According to rVV10, AgNCO in Cmcm has a unit cell volume (Z = 4) of 244.9 Å³ and a volume per atom of 15.30 Å³.
According to PET-OMAD-S (machine-learned potential), Ga2Al2B2AsP5 in C2 has a cell volume of 417.5 Å³ and a number of atoms in the cell of 24.
At the r2SCAN+rVV10 level, Bi6Sr4Se13 in P21/m shows a cell volume of 1334 Å³ and a number of formula units Z of 2.
According to DFT (r2SCAN), Sn2BaGe2 in I4/mmm has a unit cell volume of 286.4 Å³, a number of atoms in the cell of 10 and a volume per atom of 28.64 Å³.